{"formula": "Pb₂NaKCl₆", "sg": "R3, rhombohedral", "xc": "r2SCAN+rVV10", "11 component of the elastic stiffness tensor in Voigt notation [GPa]": 33.5, "12 component of the elastic stiffness tensor in Voigt notation [GPa]": 24.0, "13 component of the elastic stiffness tensor in Voigt notation [GPa]": 20.3, "33 component of the elastic stiffness tensor in Voigt notation [GPa]": 23.9, "44 component of the elastic stiffness tensor in Voigt notation [GPa]": 8.2, "14 component of the elastic stiffness tensor in Voigt notation [GPa]": -2.4}
{"formula": "Ga2TeS", "sg": "Cm", "case": "neutral Ga-on-S antisite (site 3 of 3), 36-atom cell", "xc": "rVV10", "calculated HOMO-LUMO gap [eV]": 0.000}